With r2SCAN, we obtain for K2LaAgI6 (P-3m1) (remark: without LO-TO splitting) a highest optical phonon frequency at Γ of 147 1/cm.
With HSE06, we obtain for Ca2Te3O8 (C2/c) a theoretical smallest direct band-gap energy E$_g$,dir of 4.94 eV, a theoretical band gap including spin-orbit coupling of 4.92 eV and a theoretical SOC-corrected minimum direct gap of 4.92 eV.
Calculations on MoSi$_5$Sn$_6$ (P3m1) with MACE-MPA-0 (machine-learned potential) yield a Voigt–Reuss–Hill shear modulus of 19.23 GPa, a Young's modulus E in the Hill approximation of 52.59 GPa, an elastic stiffness c11 of 89.34 GPa, an elastic stiffness c12 of 49.41 GPa, an elastic stiffness c13 of 49.16 GPa and an elastic stiffness c33 of 126.1 GPa.
With HSE06 with spin–orbit coupling, we obtain for electrons in BaZn$_2$O$_3$ (Immm) a S at carrier concentration 1e+18 cm⁻³ and T = 600 K of -439 uV/K, a S at carrier concentration 1e+19 cm⁻³ and T = 600 K of -246 uV/K and a S at carrier concentration 1e+20 cm⁻³ and T = 600 K of -90 uV/K.